* Br₈FrIn₃ (P3̄m1): r2SCAN+rVV10 ⟨V_Bader⟩(Fr) 47.5 Å3, ⟨V_Bader⟩(In) 23.4 Å3, ⟨V_Bader⟩(Br) 44.3 Å3
* Ba4Nb4O11 (Cmmm): DFT-r2SCAN second-order elastic constant C44 71.9 GPa, second-order elastic constant C55 87.5 GPa, second-order elastic constant C66 75.7 GPa
* F₃MoNa₃O₃ (R3): DFT-r2SCAN (remark: signs depend on the cell's orientation) d33 (SHG) -2.16 pm/V, d31 (SHG) -0.55 pm/V, d22 (SHG) 0.16 pm/V, d11 (SHG) -0.16 pm/V
* Y6As5 (C2/m): r2SCAN+rVV10 yttrium 4d occupation number per atom 2.0, arsenic 4s occupation number per atom 1.5, occupied As 4s band center relative to the Fermi level -10.93 eV, arsenic 4p occupation number per atom 4.0, occupied As 4p band center relative to the Fermi level -2.88 eV
* Ba3Ru(CN)3 (P63/m): DFT-r2SCAN intensity reflection coefficient at 450 nm 29 %, intensity reflection coefficient at 550 nm 26 %, intensity reflection coefficient at 633 nm 26 %, intensity reflection coefficient at 650 nm 27 %
* MgNYZr₂ (P4/mmm): DFT-r2SCAN real part ε1 of the complex permittivity for 633 nm light 2.5, imaginary dielectric function ε2(633 nm) 15
* Ag₂BGaSe₄ (I4̄): DFT-r2SCAN n (E ⊥ c) 2.844, refractive index for light polarized along the c axis 2.777
* AgS₅Se (P1̄): r2SCAN+rVV10 E_hull 120 meV/atom, cohesive energy Ec 2.96 eV/atom, ρ 3.20 g/cm^3
* Cu₂O₈Ru₃ (C2/m): DFT-r2SCAN RMS atomic displacement (Cu, a axis, 298 K) 0.083 Å, root-mean-square displacement of copper atoms along b at 298 K 0.070 Å, square root of the c-axis mean-square displacement (MSD) of Cu at 298 K 0.081 Å, RMS atomic displacement (Ru, a axis, 298 K) 0.069 Å, root-mean-square displacement of ruthenium atoms along b at 298 K 0.054 Å, square root of the c-axis mean-square displacement (MSD) of Ru at 298 K 0.055 Å
* double perovskite GeLa₂MgO₆, strontium substituting for lanthanum, sublattice concentration 1/6: DFT-r2SCAN substitution energy E_sub 3.89 eV
* Ga₃O₆V (Cm): r2SCAN+U ρ 5.53 g/cm^3, energy above the lowest-energy combination of other phases 5 meV/atom
* CrNaO₆Si₂ pyroxene: DFT-PBE elastic stiffness coefficient c33 267 GPa, elastic stiffness coefficient c44 65.7 GPa, elastic stiffness coefficient c66 90.3 GPa